Sr2MnZnO2Se2 [Cm] / LDA+U / maximum site-projected spin moment 4.389 μ_B
EuAuGe [P-6m2] / PBEsol+SOC / maximum site-projected spin moment 6.436 μ_B / largest orbital moment magnitude on any atom 0.469 μ_B
VSn2S6 [C2/m] / HSE06+D3(BJ) / maximum site-projected spin moment 1.058 μ_B
delafossite PtCoO2, Re_Co defect, 1 of 7 replaced / DFT (PBEsol) / maximum site-projected spin moment 1.852 μ_B
ilmenite NiTiO3 [R-3], at 4 GPa / PBEsol+SOC / maximum site-projected spin moment 1.492 μ_B / largest orbital moment magnitude on any atom 0.140 μ_B; vs observed: NiTiO3 (R-3) at ambient pressure: ordered moment = 2.3 μB (for Ni, neutron diffraction)
RbMgCrBr6, (11-20)-oriented slab, about 10 Å thick, with iodine in place of the outermost bromine / hybrid DFT (HSE06) / maximum site-projected spin moment 3.031 μ_B
CaFeOTe [P21/m] / B3PW91 / maximum site-projected spin moment 3.490 μ_B
MnPdO4 [C2/m], isolated sheet, thickness 1 layer / rVV10 (remark: not the ground state) / maximum site-projected spin moment 2.591 μ_B
MnSnCl6 [P312], at the lattice parameters of MgSnCl6 / DFT (r2SCAN) / maximum site-projected spin moment 4.407 μ_B
hexagonal perovskite Ba5Nb4O15, Re_Nb defect (6-fold site), 1 of 4 replaced / DFT (r2SCAN) (remark: doubtful) / maximum site-projected spin moment 1.008 μ_B
CsH4MnO2F4 [C2/c] / DFT (r2SCAN) / maximum site-projected spin moment 3.673 μ_B
RuCuC5N6O [I4mm] / LAK / maximum site-projected spin moment 0.737 μ_B
1T-Gd2CCl2 / rVV10 / maximum site-projected spin moment 6.930 μ_B
BaMoPO6 [P312] / SCAN / maximum site-projected spin moment 0.852 μ_B
MnSe [Cmc21] / DFT (r2SCAN) / maximum site-projected spin moment 4.388 μ_B
CsGdTe2 [P63/mmc] / DFT-LDA / maximum site-projected spin moment 6.901 μ_B